Calculated properties

According to DFT (r2SCAN), a (101) slab of zirconium nickel silicide Zr<sub>2</sub>Ni<sub>3</sub>Si<sub>4</sub> [No. 64] (spin-paired calculation) has a work function of 4.36 eV.

According to DFT (r2SCAN), PtSbSe(100) surface [No. 198] (outermost layer SbSe, subsurface 2 Pt) has a work function of 4.88 eV.

At the r2SCAN+SOC level, the (110) surface of MgHf2Ir3 [P4/mmm] (8.9 Å film) shows a work function of 4.46 eV.

According to hybrid DFT (HSE06), a (010) slab of manganese iron germanide MnFeGe [No. 59] (3.8 Å thick layer) has a work function of 4.46 eV.

At the DFT (r2SCAN) level, the (201) surface of HfTi2N [C2/m] shows a work function of 3.68 eV.

At the DFT (r2SCAN) level, a (101) slab of Sc<sub>2</sub>NiGa<sub>8</sub> intermetallic [No. 123] (spin-paired calculation) shows a work function of 4.09 eV.

At the DFT (r2SCAN) level, the (111) surface of Ti8ON7 [Fm-3m] (ending in half a plane of Ti over 4 N) shows a work function of 3.75 eV.

According to DFT (r2SCAN), hcp rhenium(10-11) surface [No. 194] (outermost layer Re, subsurface Re) has a work function of 4.99 eV. As measured, it has a work function of 5.36 eV ((10-11) face, clean, annealed below 800 K, second of two surface structures; flat facet may raise measured value, probe-hole field emission).

According to DFT (r2SCAN), a (101) slab of barium copper antimonide BaCu<sub>2</sub>Sb<sub>2</sub> [No. 139] (outermost layer Sb, subsurface Cu, Ba and Sb) has a work function of 4.10 eV.

At the DFT (r2SCAN) level, a (105) slab of calcium cobalt silicide CaCo<sub>2</sub>Si<sub>3</sub> [No. 139] (spin-paired calculation) shows a work function of 3.84 eV.

At the WC level, a (101) slab of copper hafnium phosphide CuHfP<sub>2</sub> [No. 129] (9.9 Å thick layer) shows a work function of 4.95 eV.

According to hybrid DFT (HSE06), a (11-20) slab of hafnium titanium phosphide Hf<sub>3</sub>TiP<sub>4</sub> [No. 156] (7.2 Å thick layer) has a work function of 4.06 eV.

At the DFT (r2SCAN) level, a (110) slab of Sc<sub>3</sub>HfCu<sub>2</sub> intermetallic [No. 123] (6.8 Å thick layer) shows a work function of 3.41 eV.

According to DFT (r2SCAN), a (11-20) slab of yttrium nickel arsenide Y<sub>2</sub>Ni<sub>12</sub>As<sub>7</sub> [No. 174] (outermost layer NiAs (out of Ni<sub>2</sub>As), subsurface NiAs) has a work function of 4.47 eV.

At the hybrid DFT (HSE06) level, a film, in (100) orientation, of indium telluride In<sub>2</sub>Te (approximately 9 Å thick) (remark: doubtful) shows a work function of 4.13 eV.

At the DFT (r2SCAN) level, a (211) slab of terbium vanadium boride TbVB<sub>4</sub> [No. 55] (outermost layer TbVB<sub>4</sub>, subsurface TbVB<sub>4</sub>) shows a work function of 3.89 eV.

At the DFT (r2SCAN) level, the (010) surface of Sr2Rh5B4 [Fmmm] (ending in half a plane of Sr2Rh over 2 B) shows a work function of 2.37 eV.

At the DFT (r2SCAN) level, AuCu3-type Pd<sub>3</sub>Mg(110) surface (outermost layer MgPd, subsurface 2 Pd) shows a work function of 4.08 eV.

At the DFT (r2SCAN) level, a (101) slab of ScCu<sub>2</sub> intermetallic [No. 139] (outermost layer Sc, subsurface Cu) shows a work function of 3.18 eV.

According to DFT-PBEsol, Nb<sub>2</sub>TiCN<sub>2</sub>(110) surface [No. 139] (4.3 Å thick layer) (remark: doubtful) has a work function of 3.16 eV.

At the DFT (r2SCAN) level, a (0001) slab of Ba<sub>3</sub>Au<sub>2</sub> intermetallic [No. 148] (outermost layer 3 Ba, subsurface 3 Au) shows a work function of 2.41 eV.

According to DFT (r2SCAN), a (0001) slab of yttrium platinum silicide Y<sub>2</sub>PtSi<sub>3</sub> [No. 191] (outermost layer half a plane of Y, subsurface PtSi<sub>3</sub>) has a work function of 2.65 eV.

At the DFT (r2SCAN) level, the (010) surface of HfZrSn [Pnma] (9.6 Å film) shows a work function of 4.16 eV.

According to DFT (r2SCAN), a (10-10) slab of europium aluminum germanide EuAl<sub>2</sub>Ge<sub>2</sub> [No. 164] (outermost layer Eu, subsurface AlGe) has a work function of 2.39 eV.

According to HSE12, a (110) slab of YNb<sub>2</sub>Ru<sub>3</sub> intermetallic [No. 123] (4.4 Å thick layer) (remark: doubtful) has a work function of 3.97 eV.

According to DFT-PBEsol, the (110) surface of TiMn2Sb [Fm-3m] (6.4 Å film) (remark: doubtful) has a work function of 4.29 eV.

At the DFT (r2SCAN) level, the (100) surface of Mg2B25 [P-4n2] (ending in Mg2B over 2 B) shows a work function of 3.48 eV.

At the optB86b-vdW level, a (110) slab of RhPt<sub>2</sub>Al<sub>3</sub> intermetallic [No. 123] (10.3 Å thick layer) shows a work function of 5.02 eV.

According to DFT (LDA), a (110) slab of magnesium cobalt arsenide MgCoAs [No. 62] (10.1 Å thick layer) has a work function of 3.99 eV.

According to DFT (r2SCAN), a (3-2-12) slab of V<sub>8</sub>Co intermetallic [No. 148] has a work function of 3.93 eV.

According to DFT (r2SCAN), a (100) slab of strontium platinum germanide Sr<sub>2</sub>Pt<sub>2</sub>Ge [No. 43] (outermost layer Ge, subsurface Sr) has a work function of 3.13 eV.

At the PBEsol+SOC level, Ce<sub>2</sub>O<sub>2</sub>S(10-11) surface [No. 164] (12.1 Å thick layer) shows a work function of 2.38 eV.